DFT results

According to r2SCAN, tetragonal LaIr4In2Ge4 in I-42m has an elastic shear modulus of 62.1 GPa, an E of 164 GPa, a Poisson's ratio σ of 0.32, a theoretical density of 11.2 g/cm3, a bulk modulus of 153 GPa and an AU of 2.3.

At the r2SCAN level, orthorhombic MgZn2S3 in Imm2 shows an elastic shear modulus of 29.1 GPa, an E of 76.9 GPa, a Poisson's ratio σ of 0.32, a theoretical density of 3.38 g/cm3, a bulk modulus of 71.4 GPa and an AU of 1.0.

At the r2SCAN level, Ti4NbNi4P4 in I4/m shows an elastic shear modulus of 110 GPa, an E of 279 GPa, a Poisson's ratio σ of 0.27, a theoretical density of 6.38 g/cm3, a bulk modulus of 201 GPa and an AU of 0.07.

At the r²SCAN+rVV10 level, Hf2ZrN4 in Cmcm shows an elastic shear modulus of 143 GPa and an E of 361 GPa.

At the r2SCAN level, tetragonal Sc2RuCu2 in I4/mmm shows an elastic shear modulus of 59.9 GPa, an E of 155 GPa, a Poisson's ratio σ of 0.29, a theoretical density of 6.81 g/cm3, a bulk modulus of 125 GPa and an AU of 0.03.

At the r2SCAN level, tetragonal Sc4MnZn3 in P4/mmm shows an elastic shear modulus of 45.6 GPa, an E of 114 GPa, a Poisson's ratio σ of 0.25, a theoretical density of 4.78 g/cm3, a bulk modulus of 76.9 GPa and an AU of 1.2.

At the r2SCAN level, orthorhombic TaVFe in Imma shows an elastic shear modulus of 90.5 GPa, an E of 236 GPa, a Poisson's ratio σ of 0.30, a theoretical density of 11.3 g/cm3, a bulk modulus of 197 GPa and an AU of 0.17.

According to r2SCAN, TbMnSi in P4/nmm has an elastic shear modulus of 64 GPa and an E of 153 GPa.

At the r2SCAN level, hexagonal BaAgZn in P-6m2 shows an elastic shear modulus of 9.2 GPa, an E of 25.3 GPa, a Poisson's ratio σ of 0.38, a theoretical density of 5.93 g/cm3, a bulk modulus of 32.5 GPa and an AU of 0.40.

At the r2SCAN level, tetragonal Sc2MgZrN in P4/mmm shows an elastic shear modulus of 81.3 GPa, an E of 195 GPa, a Poisson's ratio σ of 0.20, a theoretical density of 3.99 g/cm3, a bulk modulus of 108 GPa and an AU of 0.07.

According to r²SCAN+rVV10, rhombohedral MnPS3 in R-3 has an elastic shear modulus of 19.6 GPa, an E of 48.8 GPa, a Poisson's ratio σ of 0.25, a theoretical density of 2.98 g/cm3, a bulk modulus of 25.3 GPa and an AU of 4.3.

At the r2SCAN level, tetragonal TaMo2 in I4/mmm shows an elastic shear modulus of 116 GPa and an E of 301 GPa.

At the r2SCAN level, hexagonal AlHf3N2 in P63/mmc shows an elastic shear modulus of 140 GPa and an E of 339 GPa.

According to r²SCAN+rVV10, MnAu2(CN)8·8H2O in P-1 has an elastic shear modulus of 7.5 GPa, an E of 19.8 GPa, a Poisson's ratio σ of 0.32, a theoretical density of 2.57 g/cm3, a bulk modulus of 15.6 GPa and an AU of 3.8.

At the r²SCAN+U level, Ta3V5O15 in P-1 shows an elastic shear modulus of 91 GPa and an E of 237 GPa.

According to r2SCAN, cubic AgInCr4Se8 in F-43m has an elastic shear modulus of 27.8 GPa, an E of 73.8 GPa, a Poisson's ratio σ of 0.33, a theoretical density of 5.63 g/cm3, a bulk modulus of 72.1 GPa and an AU of 0.51.